Calculated properties

HSE06+D3 gives H2AlCl5 (#1) a wavenumber of the lowest-lying optical phonon at the Brillouin zone centre (negative if imaginary) of 36.64 1/cm.